{"formula": "Pt2AgNi", "sg": "P4/mmm, tetragonal", "xc": "LDA", "cell volume [Å³]": 55.80, "number of formula units Z": 1, "volume per atom [Å³]": 13.95}
{"formula": "In4Se3S", "sg": "P3m1", "xc": "PET-OMat-S+D3(BJ) (machine-learned potential)", "cell volume [Å³]": 457.1, "number of atoms in the cell": 16, "volume per atom [Å³]": 28.57}
{"formula": "Cr3Sn", "sg": "Pm-3n", "xc": "PBEsol", "cell volume (8 atoms) [Å³]": 106.0, "volume per atom [Å³]": 13.26}
{"formula": "ZrSbPS2", "sg": "R3m, rhombohedral", "xc": "r2SCAN+rVV10", "cell volume (hexagonal axes) [Å³]": 367.0, "number of formula units Z": 3}
{"formula": "Hf3B2", "sg": "P4/mbm, tetragonal", "xc": "PET-OMat-S (machine-learned potential)", "cell volume [Å³]": 146.2, "number of formula units Z": 2}
{"formula": "HgZn2Se3", "sg": "Cc", "xc": "r2SCAN", "cell volume [Å³]": 594.0, "number of atoms in the cell": 24, "volume per atom [Å³]": 24.75}
{"formula": "Ti2Nb2CN3", "sg": "Pm, monoclinic", "xc": "PBEsol", "cell volume [Å³]": 82.33, "number of formula units Z": 1}
{"formula": "AgTa", "sg": "P4/mmm, tetragonal", "xc": "r2SCAN", "cell volume (2 atoms) [Å³]": 34.55}
{"formula": "Zr2SrBaO6", "sg": "P4/mmm, tetragonal", "xc": "PBEsol", "cell volume [Å³]": 143.7, "number of formula units Z": 1}
{"formula": "In3AlP3As", "sg": "R3m", "xc": "r2SCAN", "cell volume (hexagonal axes) [Å³]": 600.4, "number of formula units Z": 3}
{"formula": "Ag3BaP", "sg": "P3m1, trigonal", "xc": "r2SCAN", "cell volume [Å³]": 1712, "number of atoms in the cell": 75}
{"formula": "trigonal Te", "sg": "P3121", "xc": "PET-OMat-S (machine-learned potential)", "remark": "doubtful: it relaxed to a cell whose proportions differ from the given one's by over 8%", "cell volume (3 atoms) [Å³]": 105.6}